At the DFT (r2SCAN) level, Al3CrS6 (R3) shows a largest phonon frequency in the Brillouin zone of 440 cm⁻¹, a maximum longitudinal phonon frequency at the Gamma point of 431 cm⁻¹, an average phonon wavenumber of 269 cm⁻¹, a Debye temperature from the mean phonon frequency of 516 K, a widest gap in the phonon density of states of 0 cm⁻¹ and a vibrational zero-point energy of 50.0 meV per atom.

At the r²SCAN+rVV10 level, Rb4ZnSb2 (R-3m, No. 166) shows a calculated lowest direct bandgap of 1.23 eV and a calculated band gap including spin-orbit coupling of 1.08 eV.

According to rVV10, β-Mo2N has a length of lattice vector a of 4.296 Å and a unit-cell parameter c of 8.074 Å. Measurements on Mo2N (I41/amd) find a = 4.21, c = 8.06 Å (tetragonal).

According to r²SCAN+rVV10, NaLiCeSe3 (P2_1/m, No. 11) has an electron effective mass for density of states calculations of 29 m0, an effective DOS Nc (T = 300 K) of 4e+21 per cm³, a gap to the next-higher conduction band of 0.00 eV, an effective hole mass of 2.0 m0, a hole DOS effective mass of 5.8 m0 and an effective density of states for holes at room temperature of 3.5e+20 per cm³.

At the DFT (r2SCAN) level, Cu2GeSeS2 (Imm2, No. 44) shows a nearest-neighbour Ge–S distance of 2.23 Å, a nearest-neighbour Cu–S distance of 2.27 Å and a nearest-neighbour Cu–Se distance of 2.46 Å.

At the r²SCAN+SOC level, MgHfNi2Bi2 (I-42d, No. 122) (remark: The undoped crystal's own electrons and holes change the coefficient by 10 μV/K or more up to 10¹⁸ per cm³ at 300 K, up to 10¹⁹ at 600 K and up to 10²⁰ at 900 K, and the second set's often at heavier doping and lower temperature too. Those values hang on the gap, and on giving electrons and holes the same relaxation time. HSE06 gives these bands a gap of 0.26 eV) shows a σ/τ at zero doping and T = 300 K of 0.048 ×10¹⁸ per Ω m s, a σ/τ at zero doping and T = 600 K of 0.94 ×10¹⁸ per Ω m s and a σ/τ at zero doping and T = 900 K of 3.3 ×10¹⁸ per Ω m s.

According to DFT (r2SCAN), ZnO (P6_3mc, No. 186) has an electron effective mass for density of states calculations of 0.19 m0, an effective DOS Nc (T = 300 K) of 2.1e+18 per cm³, a gap to the next-higher conduction band of 1.12 eV, an effective hole mass of 2.1 m0, a hole DOS effective mass of 3.3 m0 and an effective density of states for holes at room temperature of 1.5e+20 per cm³. Experimentally, ZnO (wurtzite, P63mc) has a hole mass of 0.59 m_e (single value).

At the r²SCAN shifted to the HSE06 gap level, spinel CdGa2O4 (Fd-3m, No. 227) shows a refractive index in the long-wavelength limit of 1.94, an optical permittivity ε_opt of 3.77, an index of refraction n for 589 nm light of 1.99, an Abbe number of 26, an absorption threshold for vertical transitions at α = 1 μm⁻¹ of 3.51 eV and a calculated offset of the absorption onset above the band gap of 0.10 eV.

At the DFT (r2SCAN) level, VRu2Os3 (P-62m, No. 189) shows a density of 16.62 g cm⁻³, a formation energy with respect to competing phases of 55 meV per atom, a cohesive energy per atom of 7.01 eV atom⁻¹ and a DOS(EF) of 1.02 per eV per atom.

At the DFT (r2SCAN) level, HPTeO5 (P-1, No. 2) shows an avg. Bader vol. (H) of 1.9 Å^3, an avg. Bader vol. (P) of 2.9 Å^3, an avg. Bader vol. (Te) of 13.9 Å^3 and an avg. Bader vol. (O) of 16.7 Å^3.

At the DFT (PBEsol) level, YAgS2 (P3m1, No. 156) shows a relative permittivity εr (electronic contribution, averaged over directions) of 7.470 and a long-wavelength refractive index n∞ averaged over polarisation directions of 2.733.

According to DFT (r2SCAN), B2PAs (P-4m2, No. 115) (at 16 GPa) has a lowest optical phonon frequency at Γ (imaginary shown as negative) of 259.2 cm⁻¹, a direction-averaged lattice contribution to the thermal conductivity at room temperature of 612.6 W/(m K), a κ_lat ⊥ c at room temperature of 660.0 W/(m K), a c-axis phonon thermal conductivity κph at room temperature of 517.8 W/(m K) and an average κL at room temperature (isotopically pure) of 677.4 W/(m K).